* Ni$_3$Ce$_7$ (P6$_3$mc, No. 186): rVV10 a 9.692 Å, c lattice constant 6.070 Å
* SrAgScS3 (P21/m): r2SCAN low-frequency dielectric constant 17.7
* Ga$_2$In$_5$P$_2$As$_5$ (Imm2, No. 44), neutral As-on-In antisite defect (next to 3 As and 1 P), 28 atoms per supercell: HSE06 calculated largest energy gap near the Fermi level 0.526 eV, calculated energy of the lowest unoccupied state relative to the highest occupied state 0.526 eV
* calcite-type InBO$_3$, (10$\bar{1}$7) surface: r2SCAN surface energy per unit area 1.20 J/m^2
* HfCr$_2$Sr$_3$O$_9$ (C2, No. 5): r2SCAN+U calculated band gap 0.79 eV
* Bi$_4$Al$_2$Ba$_3$ (C2/c, No. 15): r2SCAN+rVV10 Bi 6p-band center vs. VBM (occupied states) -1.94 eV
* MoO$_2$Te (P$\bar{1}$, No. 2): r2SCAN+U C$_{11}$ 171 GPa, C$_{12}$ 105 GPa, C$_{13}$ 113 GPa, C$_{22}$ 194 GPa, C$_{23}$ 97.5 GPa, C$_{33}$ 238 GPa
* TiNiO$_3$ (R3c, No. 161): derived from displacements and Berry phases for the dielectric response (r2SCAN) lowest IR-active phonon frequency 210 cm⁻¹
* Gd$_2$SiI$_2$ (P$\bar{3}$m1, No. 164): r2SCAN+rVV10 shifted to the HSE06 gap calculated optical absorption onset relative to E$_g$ 0.29 eV, photon energy hν at the 10 per micron onset of direct absorption 0.77 eV, direct optical absorption coefficient α at λ = 589 nm 23 per μm, theoretical maximum power conversion efficiency of a 0.5 μm thick solar cell from direct absorption 8.6 %
* InGa2AlO6 (C2/c), at 300 K: r2SCAN κ$_{ph}$ ∥ a 10 W m⁻¹ K⁻¹, b-axis lattice thermal conductivity 12 W m⁻¹ K⁻¹, phonon thermal conductivity parallel to c 17 W m⁻¹ K⁻¹
* BaTa$_2$O$_{11}$P$_2$ (R$\bar{3}$m, No. 166): r2SCAN slope of E$_g$ versus pressure 7.3 meV/GPa, calculated volume deformation potential of the band gap a$_V$ -0.59 eV, calculated hydrostatic deformation potential of the lowest direct gap (dE/d ln V) -0.59 eV, B 80.8 GPa
* zinc-blende InAs (F$\bar{4}$3m, No. 216), substitutional C impurity at the As site, Δμ at the growth limit of lowest defect ΔH$_f$: r2SCAN+rVV10 with HSE06 band edges E$_{form}$ at the VBM (q = 0) 2.86 eV, E$_{form}$ at the VBM (q = -1) 2.88 eV
* CuYSeS (P3m1, No. 156), calculated at 300 K: r2SCAN κ$_{ph}$ 3.4 W m⁻¹ K⁻¹, lattice thermal conductivity κ$_{pure}$ of isotopically pure material 3.5 W m⁻¹ K⁻¹, κ$_L$ at 100 nm grain size 1.9 W m⁻¹ K⁻¹, lattice thermal diffusivity 1.9 mm²/s, constant-volume volumetric heat capacity ρc_v 1.79 MJ/(m³ K), heat-capacity-weighted anharmonic phonon linewidth as a percentage of frequency 3.8
* In(O2)F4 (C2/m): r2SCAN+rVV10 Pugh ratio (K/G) 2.49, longitudinal wave velocity 5.15 km/s, transverse elastic wave velocity v$_t$ 2.63 km/s, average speed of sound 2.95 km/s, Debye temperature θ$_D$ 384 K, minimum lattice thermal conductivity 1.1 W m⁻¹ K⁻¹
* GaNiMnTi (F$\bar{4}$3m, No. 216): r2SCAN ħω_p (intraband, unscreened) 2.14 eV, energy of the lowest-lying plasmon 15.81 eV, solar absorptance α$_s$ (opaque) 44 %, visible transmittance T$_{vis}$ at a film thickness of 10 nm 22 %, avg. Im ε$_{inter}$ for λ from 800 to 2500 nm 37
* B19 PdTi (Pmma, No. 51), uniaxial strain ∥ [001]: +0.5%: SOGGA DOS within ~0.2 eV of E$_F$ 1.162 states/eV per atom, avg. Fermi velocity v$_F$ 2.986 10⁵ m/s, energy difference ΔE with respect to the unstrained lattice 0.117 meV atom⁻¹, σ (uniaxial, tension positive) 0.960 GPa
* InTeI (P2$_1$/c, No. 14): r2SCAN+rVV10 RMS atomic displacement (I, a axis, 298 K) 0.193 Å, rms vibrational amplitude of I in the b direction at 298 K 0.180 Å, square root of the c-axis mean-square displacement (MSD) of I at 298 K 0.209 Å
* NbCuO$_3$ (C2/m, No. 12), Cu_Nb + Nb_Cu antisite pair, charge: 0: r2SCAN (remark: ends as another defect, in which an exchanged atom lies far from the site that it was given) antisite pair formation energy (nearby sites) 2.86 eV
* Al$_6$Pt$_3$Ca (P2$_1$/m, No. 11): r2SCAN distance between the nearest platinum and aluminum atoms 2.46 Å, distance between the nearest calcium and aluminum atoms 3.06 Å
* MnPa2MoO8 (I-4m2): r2SCAN+U electric field gradient V$_{zz}$ at Mn -0.82 ×10²¹ V/m², η$_Q$(Mn) 0.00, absolute value of eQV_zz/h at the manganese nucleus 6.55 MHz, highest-frequency Mn NQR line 1.97 MHz, electric field gradient V$_{zz}$ at Mo -0.71 ×10²¹ V/m², η$_Q$(Mo) 0.00
* FeRaF$_6$ (C2/m, No. 12): r2SCAN+U electric field gradient V$_{zz}$ at Ra -14.2 ×10²¹ V/m², η$_Q$(Ra) 0.69, electric field gradient V$_{zz}$ at Fe 8.24 ×10²¹ V/m², η$_Q$(Fe) 0.06
* IrSr$_6$Ba$_8$ (R$\bar{3}$, No. 148): r2SCAN relative change in magnetic moment per unit volumetric strain, (dM/M)/(dV/V) -0.14, B 10.4 GPa
* ThAu2 (P6/mmm), (10-11) surface: r2SCAN+rVV10 work function 3.66 eV
* AlGa$_2$N$_3$ (Imm2, No. 44), vacant Ga site: HSE06 (remark: further charges may be stable) E(-2/-3) - E$_{VBM}$ 2.64 eV, E$_{CBM}$ - E(-2/-3) 1.12 eV